Simulation summary

CaGa2 (space group P6/mmm)
functional: DFT (PBEsol)
unit cell volume: 63.90 Å³
number of atoms in the cell: 3

ordered Ca3Mg1.5Cd0.5Al (space group I4mm)
functional: PET-MAD-S 1.6 (machine-learned potential)
cell volume V (24 atoms): 691.7 Å³

CoMnPtV (space group P-1)
functional: MACE-MPA-0 (machine-learned potential)
unit-cell volume (Z = 1): 51.91 Å³
volume per atom: 12.98 Å³

Ir2Hg5 (space group C2/m)
functional: PET-OMAD-S (machine-learned potential)
unit cell volume (14 atoms): 304.9 Å³

zircon erbium orthovanadate
functional: MS2
cell volume V: 309.1 Å³
number of atoms in the cell: 24

Au2BaY (space group P4/mmm)
functional: HSE12s+SOC
cell volume: 108.4 Å³
number of formula units Z: 1
volume per atom: 27.11 Å³

GaAl2P2As (space group I-4m2)
functional: GFN1-xTB (tight binding)
unit cell volume (12 atoms): 261.5 Å³
volume per atom: 21.80 Å³

Li2CaBr4 (space group C2/m)
functional: PET-MAD-S 1.6+D3(BJ) (machine-learned potential)
volume of the unit cell (Z = 2): 385.0 Å³